{"formula": "a-SrTiO (atomic ratio Sr:Ti:O = 20:20:60)", "case": "Cu interstitial (Cu(i)), mean over sites", "xc": "HSE06", "remark": "this method missed its lab check; a learned potential made the glass; only 1 of 6 sites gave a value", "vertical level above valence band (charge 0 to -1) [eV]": 4.81, "vertical level below conduction band (charge 0 to -1) [eV]": -0.02}
{"formula": "a-LaO (atomic ratio La:O = 40:60)", "case": "Ru incorporated on the La site (Ru(La)), mean over sites", "xc": "HSE06", "remark": "this method missed its lab check; a learned potential made the glass", "vertical level above valence band (charge +3 to +2) [eV]": 1.70, "vertical level below conduction band (charge +3 to +2) [eV]": 3.09, "vertical level above valence band (charge +2 to +1) [eV]": 3.00, "vertical level below conduction band (charge +2 to +1) [eV]": 1.78, "vertical level above valence band (charge +1 to +2) [eV]": 1.06, "vertical level below conduction band (charge +1 to +2) [eV]": 3.73}
{"formula": "amorphous InGaZnO4", "case": "Tl on In's site, mean over sites", "xc": "HSE06", "remark": "this method missed its lab check; a learned potential made the glass; only 3 of 6 sites gave a value", "vertical level above valence band (charge +1 to 0) [eV]": 1.87, "vertical level below conduction band (charge +1 to 0) [eV]": 0.81}
{"formula": "amorphous HfO2", "case": "holes trapped by the film itself, mean over sites", "xc": "HSE06", "remark": "this method missed its lab check; a learned potential made the glass; only 2 of 6 sites gave a value", "vertical level above valence band (charge +2 to +1) [eV]": 5.44, "vertical level below conduction band (charge +2 to +1) [eV]": 0.29}
{"formula": "a-ZrO (atomic ratio Zr:O = 33.3:66.7)", "case": "Cu interstitial (Cu(i)), mean over sites", "xc": "HSE06", "remark": "this method missed its lab check; a learned potential made the glass", "vertical level above valence band (charge +3 to +2) [eV]": 1.99, "vertical level below conduction band (charge +3 to +2) [eV]": 3.22, "vertical level above valence band (charge +2 to +1) [eV]": 3.77, "vertical level below conduction band (charge +2 to +1) [eV]": 1.44, "vertical level above valence band (charge +1 to +2) [eV]": 0.71, "vertical level below conduction band (charge +1 to +2) [eV]": 4.50}
{"formula": "amorphous LaAlO3", "case": "Co on Al's site, mean over sites", "xc": "HSE06", "remark": "this method missed its lab check; a learned potential made the glass", "vertical level above valence band (charge +1 to 0) [eV]": 2.14, "vertical level below conduction band (charge +1 to 0) [eV]": 3.13, "vertical level above valence band (charge 0 to -1) [eV]": 3.52, "vertical level below conduction band (charge 0 to -1) [eV]": 1.75, "vertical level above valence band (charge -1 to 0) [eV]": 0.95, "vertical level below conduction band (charge -1 to 0) [eV]": 4.32}
{"formula": "a-TiO (atomic ratio Ti:O = 33.3:66.7)", "case": "Ba incorporated on the Ti site (Ba(Ti)), mean over sites", "xc": "HSE06", "remark": "this method missed its lab check; a learned potential made the glass; only 3 of 6 sites gave a value", "vertical level above valence band (charge -2 to -1) [eV]": 0.09, "vertical level below conduction band (charge -2 to -1) [eV]": 4.15}
{"formula": "a-AlSiO (atomic ratio Al:Si:O = 25:12.5:62.5)", "case": "N interstitial (N(i)), mean over sites", "xc": "HSE06", "remark": "this method missed its lab check; a learned potential made the glass; HSE06 spreads holes too much in silica", "vertical level above valence band (charge +1 to 0) [eV]": 4.13, "vertical level below conduction band (charge +1 to 0) [eV]": 1.61, "vertical level above valence band (charge 0 to -1) [eV]": 5.45, "vertical level below conduction band (charge 0 to -1) [eV]": 0.29, "vertical level above valence band (charge -1 to 0) [eV]": 0.90, "vertical level below conduction band (charge -1 to 0) [eV]": 4.81}
{"formula": "a-TeO (atomic ratio Te:O = 33.3:66.7)", "case": "Ti incorporated on the Te site (Ti(Te)), mean over sites", "xc": "HSE06", "remark": "this method missed its lab check; a learned potential made the glass; only 2 of 6 sites gave a value", "vertical level above valence band (charge -2 to -1) [eV]": 0.76, "vertical level below conduction band (charge -2 to -1) [eV]": 3.17}
{"formula": "a-TaO (atomic ratio Ta:O = 28.6:71.4)", "case": "Ga incorporated on the Ta site (Ga(Ta)), mean over sites", "xc": "HSE06", "remark": "this method missed its lab check; a learned potential made the glass", "vertical level above valence band (charge -1 to -2) [eV]": 3.03, "vertical level below conduction band (charge -1 to -2) [eV]": 1.86}
{"formula": "a-AlMgO (atomic ratio Al:Mg:O = 28.6:14.3:57.1)", "case": "N interstitial (N(i)), mean over sites", "xc": "HSE06", "remark": "this method missed its lab check; a learned potential made the glass; only 1 of 6 sites gave a value", "vertical level above valence band (charge -1 to -2) [eV]": 4.81, "vertical level below conduction band (charge -1 to -2) [eV]": 0.19}
{"formula": "a-HfSiNO (atomic ratio Hf:Si:N:O = 18.2:18.2:18.2:45.5)", "case": "Mn incorporated on the Si site (Mn(Si)), mean over sites", "xc": "HSE06", "remark": "this method missed its lab check in oxides; a learned potential made the glass; only 3 of 6 sites gave a value", "vertical level above valence band (charge -1 to 0) [eV]": 0.17, "vertical level below conduction band (charge -1 to 0) [eV]": 4.23}
{"formula": "a-SiNO (atomic ratio Si:N:O = 40:40:20)", "case": "antisite N on the O site (N(O)), mean over sites", "xc": "HSE06", "remark": "this method missed its lab check in oxides; a learned potential made the glass", "vertical level above valence band (charge 0 to -1) [eV]": 2.66, "vertical level below conduction band (charge 0 to -1) [eV]": 2.12, "vertical level above valence band (charge -1 to 0) [eV]": 0.62, "vertical level below conduction band (charge -1 to 0) [eV]": 4.15}
{"formula": "a-AlHfO (atomic ratio Al:Hf:O = 25:12.5:62.5)", "case": "Zn incorporated on the Al site (Zn(Al)), mean over sites", "xc": "HSE06", "remark": "this method missed its lab check; a learned potential made the glass; only 2 of 6 sites gave a value", "vertical level above valence band (charge -1 to 0) [eV]": 0.01, "vertical level below conduction band (charge -1 to 0) [eV]": 5.73}
{"formula": "a-YO (atomic ratio Y:O = 40:60)", "case": "Cl interstitial (Cl(i)), mean over sites", "xc": "HSE06", "remark": "this method missed its lab check; a learned potential made the glass; only 1 of 6 sites gave a value", "vertical level above valence band (charge +1 to 0) [eV]": 4.82, "vertical level below conduction band (charge +1 to 0) [eV]": 0.33}
{"formula": "a-GeO (atomic ratio Ge:O = 33.3:66.7)", "case": "Ru incorporated on the Ge site (Ru(Ge)), mean over sites", "xc": "HSE06", "remark": "this method missed its lab check; a learned potential made the glass; often inside a band", "vertical level above valence band (charge +1 to +2) [eV]": -0.26, "vertical level below conduction band (charge +1 to +2) [eV]": 5.49, "vertical level above valence band (charge 0 to -1) [eV]": 5.22, "vertical level below conduction band (charge 0 to -1) [eV]": 0.01}